HSE gives AgNiIn2 in P-6m2 a formation enthalpy of 0.02 eV/atom. r²SCAN+rVV10 predicts that KPrSnSe3 in #156 has a formation enthalpy of -1.47 eV/atom. r²SCAN+rVV10 predicts that Cs2KAmBr6 in #225 has an energy above the convex hull of 39 meV per atom, an atomisation energy per atom of 3.36 eV/atom, a mass density of 4.19 g/cc and a formation energy with SOC of -1.973 eV/atom. r²SCAN gives the (113) Nb3Pd surface in #65 a WF of 4.30 eV. r²SCAN+D3(BJ) gives LiZrIrSn in #216 a lowest zone-center optical phonon frequency (negative if imaginary) of 156.6 cm⁻¹, an average electronic part of the relative permittivity of 15.52, a long-wavelength index of refraction (isotropic average) of 3.939 and a birefringence Δn (ne − no) of 0.000. r²SCAN predicts that VPt8 in I4/mmm has an abs. cross section per particle volume (small sphere in water, 400–700 nm) of 8.8 μm²/μm³ and an abs. cross section per particle volume (small sphere in water, 700–1350 nm) of 1.9 μm²/μm³. r²SCAN predicts that Ca3Ag2Au in P4/mmm has an elastic stiffness constant C11 of 63.6 GPa, an elastic stiffness constant C12 of 36.3 GPa, an elastic stiffness constant C13 of 34.9 GPa, an elastic stiffness constant C33 of 62.3 GPa, an elastic stiffness constant C44 of 19.2 GPa and an elastic stiffness constant C66 of 20.0 GPa. r²SCAN+rVV10 predicts that F-43m CdTe(110) on I4/mmm Sr2ZnN2(001) has a work of separation W_sep of 0.49 J m-2, a shortest interatomic distance across the interface of 2.16 Å and an interfacial dipole energy of 1.95 eV. PET-OMat-S (machine-learned potential) gives TaWGe in #189 a Voigt–Reuss–Hill shear modulus of 97.14 GPa, a Young's modulus E in the Hill approximation of 254.3 GPa, an elastic stiffness constant C11 of 354.8 GPa, an elastic stiffness constant C12 of 175.5 GPa, an elastic stiffness constant C13 of 159.9 GPa and an elastic stiffness constant C33 of 305.1 GPa. r²SCAN gives ordered BaS0.75Se0.25 in #221 a lowest zone-center optical phonon frequency (negative if imaginary) of 59.20 cm⁻¹, a mean κ_lat (T = 300 K) of 5.500 W/(m K) and a direction-averaged lattice contribution to the thermal conductivity at 300 K with every element isotopically pure of 5.528 W/(m K). r²SCAN predicts that CrMnRuSb in #216 has a Cr-3d N(EF) per eV per Cr atom of 1.15, a Mn-3d N(EF) per eV per Mn atom of 0.24, a Ru-4d N(EF) per eV per Ru atom of 0.89, a Sb-5s N(EF) per eV per Sb atom of 0.025 and a Sb-5p N(EF) per eV per Sb atom of 0.20. HSE predicts that YCuSnSeS2 in Cc has a calculated electronic band gap of 1.92 eV. HSE gives CdMgSTe in #25 a calculated electronic band gap of 1.91 eV. r²SCAN predicts that Ba5Nb5O14 in #10 has a B0 of 159 GPa. HSE predicts that Ca4TiSn3Si4O20 in #2 has a formation enthalpy of -2.74 eV/atom. r²SCAN gives Ca3LaB24 in #65 a reflectivity at 450 nm of 31 %, a reflectivity at 550 nm of 27 %, a reflectivity at 633 nm of 22 % and a reflectivity at 650 nm of 21 %.